Compound, Symmetry, Case, Functional, Remark, Result
orthorhombic bismuth selenide, "Pnma, #62", Sn incorporated on the Bi sublattice (Sn_Bi), "the study of a defect (r2SCAN+rVV10, against HSE06's band edges)", -, "defect's formation energy in mid-gap, under the growth that favours it 0.49 eV; defect's formation energy in mid-gap on its cheapest site, under the growth that favours it 0.49 eV"
SrYNiTe₃, "C2/m, #12", -, r2SCAN+rVV10, -, net magnetic moment 0.00 μB per atom
PbAl2S4, Cccm, -, DFT-r2SCAN, -, mean on site force constant (Pb) 35 N/m; mean on site force constant (Al) 207 N/m; mean on site force constant (S) 140 N/m
Ba2Pt3InGa4, P-4m2, -, DFT-r2SCAN, -, states at the Fermi level per eV per atom of its element (Ba 5d) 0.62; states at the Fermi level per eV per atom of its element (Pt 5d) 0.32; states at the Fermi level per eV per atom of its element (In 5s) 0.043; states at the Fermi level per eV per atom of its element (In 5p) 0.28; states at the Fermi level per eV per atom of its element (Ga 4s) 0.050; states at the Fermi level per eV per atom of its element (Ga 4p) 0.66
Cs₂SrCaCl₆, "Fm-3m, #225", -, r2SCAN+rVV10, -, energy above hull 17 meV/atom; cohesive energy 4.04 eV/atom; density 3.04 g/cm³
C3Si7, Cm, -, PET-OMat-S (machine-learned potential), -, shear modulus (Hill average) 91.72 GPa; Young's modulus (Hill average) 224.1 GPa; Poisson's ratio (Hill average) 0.222; Vickers hardness (empirical estimate) 13.85 GPa; longitudinal speed of sound in a polycrystal 9.552 km/s; transverse speed of sound in a polycrystal 5.713 km/s
SrYPt2As2, P63/mmc, -, DFT-r2SCAN, -, elastic constant (C11) 193 GPa; elastic constant (C12) 119 GPa; elastic constant (C13) 49.9 GPa; elastic constant (C33) 112 GPa; elastic constant (C44) 33.5 GPa
K₄Ag₃Cl₁₀, "I4/mmm, #139", -, r2SCAN+rVV10, -, daylight through a 10 nm film 91 %; width of hyperbolic range 0.07 eV; mean interband ε2 from 800 to 2500 nm 8.2
Cs₃LiMgGaAs₃, "Aem2, #39", -, HSE06+D3, -, formation energy -0.73 eV per atom
MgS₀.₄₃₇₅Se₀.₄₃₇₅Te₀.₁₂₅/In₀.₉₃₇₅Al₀.₀₆₂₅As₀.₅P₀.₅ heterojunction grown on InP(110), -, -, HSE06 with spin–orbit coupling, this method failed a lab check: barrier for electrons, electron barrier from the first layer into the second -0.820 eV
Ba2AuAs3, Fmmm, -, r2SCAN+rVV10, -, reflectance (450 nm) 41 %; reflectance (550 nm) 44 %; reflectance (633 nm) 43 %; reflectance (650 nm) 42 %
Na₃Mn₂PuS₆, "C2/m, #12", -, DFT-r2SCAN, -, calculated band gap with spin-orbit coupling 0.00 eV